Be3As2 (P42/nmc)
functional: HSE06 hybrid DFT
calculated minimum direct band gap: 1.18 eV

ordered NiGe₀.₅Si₀.₅ (P2₁/m, #11), -2% equibiaxial strain in (001)
functional: DFT (PBEsol)
atomic volume: 12.2 A^3/atom

Al1 B1 F7 Li1 (R3, #146)
functional: r2SCAN+rVV10
lowest optical phonon frequency ω_opt(Γ): 83 cm⁻¹
frequency of the highest optical mode at the Γ point (LO–TO splitting included): 1211 cm⁻¹

K2PdSb2 (Cmcm)
functional: r2SCAN+rVV10
atomic volume: 32.0 A^3/atom

Be2 O3 Rb2 (P2₁/c, #14)
functional: r2SCAN meta-GGA
net magnetic moment μ: 0.00 μB per atom

Br1 F1 Yb1 (P4/nmm, #129)
functional: DD-r2SCANH with spin-orbit coupling
DD-r2SCANH minimum direct gap minus fundamental gap: 0.00 eV

Ca1 Mn1 N1 (P4₂/mmc, #131)
functional: HSE06 hybrid DFT
HSE06 band gap: 0.00 eV

VMn (Pm-3m)
functional: DFT (PBE)
remark: without LO-TO splitting
ω_max(Γ): 251 cm⁻¹

I2 Nb1 O1 (C2, #5)
functional: rev-vdW-DF2
E_form: -1.36 eV/atom

Ba2Mg2SeS3 (C2/m)
functional: r2SCAN+rVV10
E_form: -2.01 eV/atom

Hf1 Na1 Se4 V1 (Cm, #8)
functional: r2SCAN+rVV10
crystallographic density D_x: 5.53 g cm⁻³
signed distance to the hull of all other phases (positive above): 32 meV/atom
E_coh per atom: 4.68 eV/atom

Mo3 Ta1 (Pm3̄m, #221)
functional: MACE-MPA-0 (machine-learned potential)
lowest ω_opt(Γ) (< 0 if imaginary): 46.45 cm⁻¹

antiperovskite Sr₃NBi
functional: DFT (PBEsol)
Poisson's ratio ν_H in the Hill approximation: 0.174
polycrystalline longitudinal elastic wave velocity v_l: 4.171 km s⁻¹
transverse acoustic velocity v_T in polycrystalline form: 2.621 km s⁻¹
Debye characteristic temperature from elastic data: 283.6 K

Be1 K1 Sb1 (P6̄m2, #187)
functional: r2SCAN meta-GGA
optical dielectric constant calculated with r2SCAN: 6.89

Cl6 Cr1 Ru1 (P3̄1m, #162), double counting: following, kelvin: 600
functional: PBEsol+DMFT at 600 K, paramagnetic
DMFT band gap in the paramagnetic phase: 0.6 eV
maximum persistent local moment μ_loc (one Cartesian component, paramagnetic DMFT): 3.0 μB
max. local √⟨m_z²⟩ (DMFT): 3.20 μB

zinc blende AlP (F4̄3m, #216), P = 1.5 GPa
functional: r2SCAN+D3(BJ)
atomic volume: 20.0 A^3/atom